S3 Sc1 Y1 (Cmcm) | DFT (r2SCAN) | conventional cell volume (20 atoms) 414.5 Å³
Mn1 Nb4 (C2/m) | DFT (r2SCAN) | conventional cell volume (Z = 2) 165.1 Å³ | volume per atom 16.51 Å³
Cl1 O3 Ti1 Tm1 (C2/m) | DFT (r2SCAN) | conventional cell volume (Z = 4) 347.0 Å³ | volume per atom 14.46 Å³
Ba2TiPdO6 (Fm-3m) | PET-OMat-S+D3(BJ) (machine-learned potential) | conventional cell volume (Z = 4) 520.3 Å³
AuAsO4 (I-4) | DFT (r2SCAN) | conventional cell volume (12 atoms) 163.4 Å³
Pt1 Sb1 Sr1 (P6₃/mmc) | DFT (PBEsol) | conventional cell volume (Z = 2) 157.8 Å³ | volume per atom 26.30 Å³
Ni2 Pd3 Ti1 (Cmmm) | DFT (r2SCAN) | conventional cell volume (Z = 2) 161.4 Å³
ordered Ge₀.₅Si₀.₅O₂ (P2₁) | DFT (PBEsol) | conventional cell volume 176.3 Å³ | number of atoms in the cell 12
LiTcPt2 (P-6m2) | DFT (r2SCAN) | conventional cell volume (Z = 1) 57.28 Å³ | volume per atom 14.32 Å³
Hf2 Se6 Zr1 (C2/m) | MACE-MPA-0+D3(BJ) (machine-learned potential) | conventional cell volume 434.0 Å³ | number of formula units Z 2
Fe1 O4 P1 (C2) | PET-OMat-S (machine-learned potential) | conventional cell volume (Z = 2) 213.1 Å³
Ba2 Ga1 N4 V1 (Cmc2₁) | DFT (r2SCAN) | conventional cell volume 534.1 Å³ | number of formula units Z 4
Er3 Te2 Tl1 (C2/m) | r2SCAN+rVV10 | conventional cell volume 681.6 Å³ | number of formula units Z 4 | volume per atom 28.40 Å³
Na2NiAs2 (Cmcm) | MACE-MPA-0 (machine-learned potential) | conventional cell volume 442.1 Å³ | number of formula units Z 4
Ag2 Cl6 Li1 (P321) | SevenNet-0 (machine-learned potential) | conventional cell volume 216.9 Å³ | number of atoms in the cell 9
I1 Mg1 Sc1 Te2 (P2/m) | PET-OMAD-S (machine-learned potential) | conventional cell volume (5 atoms) 144.2 Å³ | volume per atom 28.84 Å³
Br1 Cl3 Cs1 Cu2 Tl1 (P1) | PET-OMAD-S (machine-learned potential) | conventional cell volume (Z = 1) 246.4 Å³
Si8 Ti3 W3 Zr2 (Pmm2) | DFT (PBE) | conventional cell volume (Z = 1) 253.0 Å³
LaMgAuP2 (P3m1) | DFT (r2SCAN) | conventional cell volume (Z = 1) 108.9 Å³
Mn3ZnGa (I4mm) | DFT (r2SCAN) | conventional cell volume 142.2 Å³ | number of atoms in the cell 10
Cd1 Ni1 Rh1 Tl1 (F4̄3m) | MACE-MPA-0 (machine-learned potential) | conventional cell volume (Z = 4) 267.3 Å³
Al1 Ga1 Li2 O4 (C2/m) | MACE-MPA-0 (machine-learned potential) | conventional cell volume 139.4 Å³ | number of atoms in the cell 16
cubic LaFeO₃ | DFT (PBE) | conventional cell volume 57.91 Å³ | number of formula units Z 1
Ag6 Cu1 (R3̄m) | DFT (r2SCAN) | conventional cell volume (hexagonal axes) 346.9 Å³ | number of atoms in the cell 21